formula & space group & method & result \\
\hline
NaCa8Mn15Sb16 & Cm & r²SCAN+rVV10 & cell volume V (80 atoms) 2097 Å³ \\
Ti2LaCsTe6 & P-6m2 & GGA-PBEsol & cell volume V 295.0 Å³; number of formula units Z 1 \\
TlAgTe & Pnma & PET-OMat-S (machine-learned potential) & unit cell volume 347.6 Å³; number of formula units Z 4 \\
AuK2Sb & Cmcm & r²SCAN & cell volume V (16 atoms) 545.6 Å³ \\
AlPrBa2Se5 & Cmc21 & r²SCAN+rVV10 & volume of the unit cell 1082 Å³; number of formula units Z 4 \\
AlGa6N3As4 & R3m & PBE+D3 & unit-cell volume (hexagonal axes, Z = 3) 757.0 Å³ \\
rock salt YN & Fm-3m & GGA-PBEsol & conventional cell volume (8 atoms) 114.4 Å³; volume per atom 14.30 Å³ \\
Sc2Y2Ge2C & I4/mmm & r²SCAN & cell volume V (14 atoms) 290.5 Å³ \\
RbBr·H2O & Pmma & r²SCAN+D3 & volume of the conventional unit cell (10 atoms) 226.3 Å³ \\
ZnCs6Se4 & P63mc & PET-OMat-S (machine-learned potential) & unit cell volume (Z = 2) 935.3 Å³ \\
ZrTiN2 & C2/m & r²SCAN & conventional cell volume 260.4 Å³; number of formula units Z 6; volume per atom 10.85 Å³ \\
AuGe63 & P-43m & r²SCAN & cell volume 1467 Å³; number of atoms in the cell 64; volume per atom 22.92 Å³ \\